First-principles data

crystal & symmetry & theory & absorption cross section per unit volume of a small sphere in water from 400 to 700 nm [μm²/μm³] & absorption cross section per unit volume of a small sphere in water from 700 to 1350 nm [μm²/μm³] \\
\hline
Sr2GaBiSb & Pmmn & r2SCAN+rVV10 & 16 & 5.7 \\
YAuSi2 & P21/m & DFT (r2SCAN) & 12 & 4.4 \\